Simulation summary

Formula & Space group & Functional & Highest polar LO phonon frequency [cm⁻¹] \\
\hline
MgGeTeO6 & P-31c & r2SCAN & 766 \\
InAl3Sb4 & P-43m & r²SCAN and r²SCAN+rVV10 & 331 \\
LaCu3Te3 & R-3 & r²SCAN and r²SCAN+rVV10 & 183 \\
sulvanite Cu3NbS4 & - & r2SCAN & 442 \\
Ruddlesden-Popper Sr2SnO4 & I4/mmm & r2SCAN & 775 \\
HgCd4Se5 & R3m & r²SCAN and r²SCAN+rVV10 & 202 \\
MgCd2Te3 & Cc & r²SCAN and r²SCAN+rVV10 & 266 \\
CaAu2F8 & I422 & r2SCAN & 631 \\